Computed values

DFT (r2SCAN) gives Y2Rh4GaSi3 in P-4m2 a width of hyperbolic range of 0.00 eV and a mean interband ε2 from 800 to 2500 nm of 40.
r2SCAN+U gives LiFeV(P2O7)2 in P1 a Curie Weiss temperature of -2.4 K.
DFT (r2SCAN) gives tetragonal PdGa5 in I4/mcm a mean Bader basin volume (Pd) of 18.5 Å³ and a mean Bader basin volume (Ga) of 16.8 Å³.
DFT (r2SCAN) gives InAlP2(001) contacted by WGe2 an interface energy of 1.27 J/m².
MACE-MPA-0 (machine-learned potential) predicts that trigonal Na2Nb2Se3O in P3m1 has a lowest optical phonon at the zone centre (negative if imaginary) of 31.54 cm⁻¹.
DFT (r2SCAN) gives Ca3MgAl in Pm-3m a wavelength (dip in reflectance) of 550 nm and a reflectance (dip in reflectance) of 44 %.
DFT (r2SCAN) gives tetragonal LiCrH4 in I41/amd a site moments (Cr) of 2.28 μB and a site moments (H) of -0.04 μB.
r2SCAN+U shifted to the HSE06 gap gives trigonal Ba3CeU2O9 in P3m1 a computed onset above band gap of 0.24 eV, an onset of direct absorption at 10 per μm of 5.59 eV, a direct absorption at 589 nm of 0.47 per μm and an efficiency of an ideal solar cell 0.5 μm thick by direct absorption of 16.7 %.
hybrid DFT (HSE06) gives triclinic Cr(NH3)4(OH)Cl2·2H2O in P-1 a sizes of the largest moments within atomic spheres (Cr) of 2.48 μB.
DFT (r2SCAN) predicts that the (21-30) Ni2In-type Cu2In surface (top layer a half-occupied layer of Cu, then CuIn) has a work function of 4.30 eV.
r2SCAN+U predicts that monoclinic Cs3NpF7 in Cm has an energy above hull of 0.0 meV/atom and a density of 4.75 g/cm³.
DFT (LDA) predicts that trigonal Pb4Sn2Se5Te in P3m1 (shear strain of +3.6% between the [1-100] and [11-20] directions) has an energy relative to the unstrained cell of 4.021 meV/atom and a shear stress of 1.249 GPa.
DFT (LDA) predicts that B substituting for C (B_C) (site 5 of 5) in trigonal SiC in P3m1 (1-in-20 replacement) (remark: doubtful: it includes the strain energy of another functional's geometry) has a substitution energy of 2.04 eV.
r2SCAN+rVV10 predicts that triclinic C2H9AsN4O4S in P-1 has an electron mass (at 4° from [1−10]) of 2.1 m_e, an electron mass (at 7° from c) of 12 m_e and an electron mass (at 30° from [110]) of 45 m_e.
DFT (r2SCAN) gives Sr2GeN2 in Cmce a states at the Fermi level per eV per atom of its element (Sr 4d) of 0.026, a states at the Fermi level per eV per atom of its element (Ge 4s) of 0.016, a states at the Fermi level per eV per atom of its element (Ge 4p) of 0.057 and a states at the Fermi level per eV per atom of its element (N 2p) of 0.050.
DFT (r2SCAN) predicts that langbeinite-type Rb2Ca2(SO4)3 has an electron density of states mass of 0.54 m_e, an effective density of conduction states at 300 K of 9.8e+18 per cm³, a distance to the next conduction band of 1.15 eV, a hole mass of 50 m_e, a hole density of states mass of 24 m_e and an effective density of valence states at 300 K of 2.9e+21 per cm³.
r2SCAN+rVV10 gives monoclinic Rb2Pt(SeO3)2 in C2/m an energy of formation of -1.15 eV/atom.
r2SCAN+rVV10 with HSE06 band edges predicts that an Al vacancy defect (Vac_Al) in orthorhombic YMgAlSe4 in Imma (under the most favorable growth conditions for the defect) (remark: further charges may be stable) has a formation energy with Fermi level at valence band top (charge +3) of 1.30 eV, a formation energy with Fermi level at valence band top (charge +2) of 1.37 eV, a formation energy with Fermi level at valence band top (charge +1) of 1.71 eV, a formation energy with Fermi level at valence band top (charge -1) of 3.90 eV, a formation energy with Fermi level at valence band top (charge -2) of 4.62 eV and a formation energy with Fermi level at valence band top (charge -3) of 5.25 eV.
r2SCAN+rVV10 predicts that trigonal KGaThBr6 in P-31c has a field gradient Vzz (K) of 0.46 ×10²¹ V/m², a field gradient's asymmetry (K) of 0.00, a quadrupole coupling size (K) of 0.668 MHz, a highest NQR line (K) of 0.334 MHz, a field gradient Vzz (Ga) of 0.46 ×10²¹ V/m² and a field gradient's asymmetry (Ga) of 0.00.
hybrid DFT (HSE06) gives KGaGeO4 in P31c a computed least direct gap of 5.12 eV and a computed band gap with spin-orbit coupling of 5.11 eV.
r2SCAN + spin-orbit coupling predicts that hole carriers in orthorhombic LiDyO2 in Pnma (remark: The holes are so heavy that they may hop rather than move in bands, which the calculation assumes) has a highest power factor over relaxation time (300 K) of 21 ×10¹⁰ W/(m K² s), a highest power factor over relaxation time (600 K) of 30 ×10¹⁰ W/(m K² s) and a highest power factor over relaxation time (900 K) of 32 ×10¹⁰ W/(m K² s).
DFT (r2SCAN) predicts that Ca2AuGa3Al4 in P-4m2 has a colour CIELAB (L*) of 80, a colour CIELAB (a*) of -1, a colour CIELAB (b*) of -3 and a colour CIELAB (C*) of 3.
DFT (r2SCAN) predicts that orthorhombic perovskite CdTiO3 in Pnma has an electrons per atom (filled shells, Cd 4d) of 9.9, a band centre from the valence band top (filled shells, Cd 4d) of -6.43 eV, an electrons per atom (filled shells, Ti 3d) of 2.0, a band centre from the valence band top (filled shells, Ti 3d) of -3.21 eV, an electrons per atom (filled shells, O 2p) of 5.0 and a band centre from the valence band top (filled shells, O 2p) of -2.21 eV.
DFT (r2SCAN) gives SrMnPtO6 in P312 (at 300 K) a median speed (heat carriers along the worst direction) of 1.6 km/s and a median lifetime (heat carriers along the worst direction) of 12 ps.